{"compound": "Ta5Ru", "space_group": "P4/mmm", "method": "PBEsol+DMFT", "linear specific heat coefficient γ [mJ/(mol K²)]": 10.950}
{"compound": "Ti2CO", "system": "(110) film, about 8 Å thick, with V for the outermost Ti", "method": "PBEsol+DMFT", "linear specific heat coefficient γ [mJ/(mol K²)]": 8.684}
{"compound": "La2CoAg", "space_group": "P21/m", "system": "+0.75% uniaxial strain along [010]", "method": "PBEsol+DMFT", "linear specific heat coefficient γ [mJ/(mol K²)]": 7.172}
{"compound": "V2TiReS8", "space_group": "Pmm2", "method": "PBEsol+DMFT", "linear specific heat coefficient γ [mJ/(mol K²)]": 29.05}
{"compound": "Nb2Cr3Ru", "space_group": "R-3m", "method": "PBEsol+DMFT", "linear specific heat coefficient γ [mJ/(mol K²)]": 32.382}
{"compound": "ZnRhSr2", "space_group": "R3m", "system": "(11-20) surface, 6.5 Å thick", "method": "PBEsol+DMFT", "linear specific heat coefficient γ [mJ/(mol K²)]": 7.256}
{"compound": "TiZn", "space_group": "P4/mmm", "method": "PBEsol+DMFT", "linear specific heat coefficient γ [mJ/(mol K²)]": 7.366}
{"compound": "Sc2Co3Al", "space_group": "P63/mmc", "system": "(10-10) surface, 4.3 Å film", "method": "PBEsol+DMFT", "linear specific heat coefficient γ [mJ/(mol K²)]": 48.822}